Calculations on FeCr₅V₆ in Immm, No. 71 with DFT-r2SCAN yield a site moments (Fe) of 1.89 μB. With DFT-r2SCAN, we obtain for α-LaS₂ (300 K) a lattice thermal conductivity within one 100 nm grain (a) of 2.0 W/(m K), a lattice thermal conductivity within one 100 nm grain (b) of 2.5 W/(m K) and a lattice thermal conductivity within one 100 nm grain (c) of 2.1 W/(m K).